Calculated properties

Q: What does DFT-r2SCAN give for SrPtCd in Pnma, orthorhombic?
A: The cell volume (12 atoms) is 291.2 Å³.